formula, symmetry, method, unit-cell volume [Å³], number of formula units Z, volume per atom [Å³]
CeIr2, Fd-3m, revTPSS, 426.7, 8, 17.78
Hf3ZrO8, P-43m, DFT (PBEsol), 128.9, 1, 10.74